Simulation summary

Crystal, Space group, Case, Functional, Remark, Result
tolbachite (Cl2Cu), -, -, r2SCAN+rVV10 shifted to the HSE06 gap, -, "energy at which direct absorption first reaches 1 per micrometre 2.90 eV; calculated excess of the optical onset over the energy gap 0.02 eV; energy at which direct absorption first reaches 10 per micrometre 3.03 eV; linear absorption coefficient (direct transitions, 589 nm) 0.00 per μm; η_max of an ideal 0.5 μm thick solar cell (direct transitions only) 5.7 %"
Ag3InF6, R-3c, -, r²SCAN, -, high-frequency relative permittivity 2.78; lattice contribution to the static dielectric constant 4.39; index of refraction (n) 1.67; Δn 0.025; normal-incidence reflectivity from ε∞ 0.063; electronic polarizability αe 14.0 Å³ per formula unit
CdMg6O8Zn, "P4/mmm, No. 123", conduction electrons, HSE06 + spin-orbit coupling, -, maximum power factor per unit relaxation time (PF/τ) at 300 K 2.3 ×10¹⁰ W/(m K² s); maximum power factor per unit relaxation time (PF/τ) at 600 K 6.3 ×10¹⁰ W/(m K² s); maximum power factor per unit relaxation time (PF/τ) at 900 K 11 ×10¹⁰ W/(m K² s)
AgAlHfPd, "F-43m, No. 216", at 20 GPa, LDA, -, D(E) averaged from about 0.2 eV below to about 0.2 eV above EF 0.354 states/eV per atom; mean Fermi speed 5.376 10⁵ m/s
GaPd2Pt8, "C2/m, No. 12", -, r²SCAN, -, "real permittivity ε′ at 633 nm -19; optical dielectric constant (imaginary part, 633 nm) 26"
AlInO3, "P6_3/mmc, No. 194", interstitial O (O_i), r2SCAN with HSE06 band edges, further charges may be stable, zero-phonon line (ZPL) for hole capture at q = -1 2.61 eV; classical barrier ΔEb for non-radiative hole capture in the -1 charge state 0.03 eV
F2Li3O4V2, "P2_1/m, No. 11", -, r2SCAN+U, -, electron effective mass me* along the a direction 3.9 m_e; effective mass of electrons along the crystallographic b axis 7.3 m_e
"interface between Mo5Si3 and Si(111), with Er segregated at the interface", -, -, r2SCAN with HSE06 band edges, this method failed its lab check; 4f levels left out, Schottky barrier height for electrons 0.20 eV; Schottky barrier height for holes 0.92 eV
FeSi2, "Cmce, No. 64", -, "AMSET without the carriers' screening of phonons (r2SCAN's bands fitted to HSE06's, with spin-orbit coupling)", -, μp at 600 K from AMSET 91 cm²/(V s); maximum p-type power factor at 600 K from AMSET 43.8 μW/(cm K²); AMSET thermopower at 600 K for 10¹⁹ cm⁻³ hole doping 328 μV K⁻¹; maximum p-type thermoelectric figure of merit at 600 K (assumed κL) 0.93; AMSET-calculated p-type mobility at 600 K along the axis with the second-highest mobility 94 cm²/(V s); inverse hole lifetime due to polar phonons in the impurity-free crystal at 600 K 33.5 per ps
MgMoO6Sr2, "I4/m, No. 87", vacancy on the Mg sublattice (V_Mg), HSE, further charges may be stable, (4+/2+) level relative to the valence band maximum 1.27 eV; (4+/2+) level's depth below the conduction band minimum 2.27 eV; (2+/2-) level's depth below the conduction band minimum 2.12 eV
CrRh2, Cmcm, -, r²SCAN, -, distance between nearest rhodium atoms 2.63 angstrom; shortest Cr–Rh bond length 2.65 angstrom
Ca4PdZn, "P4/mmm, No. 123", -, SG4, -, V/N 28.4 Å^3/atom
PdPt2Ru, "P4/mmm, No. 123", -, r²SCAN, -, maximum ρλ over the transport axes 8.40 ×10⁻¹⁶ Ω m²
InIr2Zn, "P4/mmm, No. 123", -, r²SCAN, -, maximum ρλ over the transport axes 15.4 ×10⁻¹⁶ Ω m²
CrIr5Ti2, "Pbam, No. 55", -, r²SCAN, -, net magnetization 0.31 T; spin polarization ratio at the Fermi level 20 %
AlGaHf, "Cmmm, No. 65", -, r²SCAN, -, interband ε2 at 3 eV 22; interband ε2 at 5 eV 12
NbOBr3, P-421m, at 300 K, r2SCAN+rVV10, -, 3rd-order/2nd-order force ratio in percent for thermal displacements with classical statistics 18; four-phonon share of heat-carrying phonon scattering in per cent 23; Wigner coherence term as a percentage of total κL 5
CHo2N6Si4, "P2_1/c, No. 14", -, HSE, 4f levels left out, calculated minimum direct energy gap 4.46 eV
AgBa5Si2, "I4/mcm, No. 140", -, r²SCAN, -, interstitial electron count per f.u. 0.10
wurtzite GaN, "P6_3mc, No. 186", K interstitial (K_i), r2SCAN with HSE06 band edges, -, (+/0) level relative to the valence band maximum 3.17 eV; (+/0) level's depth below the conduction band minimum 0.03 eV
As2B3InSb2, "Amm2, No. 38", -, GGA-PBEsol, -, V/N 19.0 Å^3/atom
TiTa2W3, P-3m1, -, EAM (force field), -, V/N 16.8 Å^3/atom
PScSe4, "C2/m, No. 12", -, r2SCAN+rVV10, -, specific heat cv at 298 K 0.349 J/(g K)
NiInGaF6, P312, -, HSE, -, calculated minimum direct energy gap 4.44 eV